{"compound": "NaSbO", "space_group": "P21/m", "method": "r²SCAN", "atomic volume [A^3/atom]": 18.7}
{"compound": "lithium silver magnesium iodide LiAgMgI4", "space_group": "I-4, No. 82", "method": "r2SCAN+rVV10", "total magnetic moment per atom [μ_B/atom]": 0.00}